First-principles data

Si6Ge5C (P31m) by GFN1-xTB (tight binding) → unit cell volume (Z = 1) 246.3 Å³